Crystal; Space group; Theory; Energy above hull [meV/atom]; Cohesive energy [eV/atom]; States at Fermi level [per eV per atom]; Unenhanced Sommerfeld coefficient [mJ/(mol K²)]; Density [g/cm³]; Formation energy with spin-orbit coupling [eV/atom]
Ba3CaY3Te8; R-3m; r²SCAN+rVV10; 50; 4.64; 0.23; 8.2; 5.23; -1.838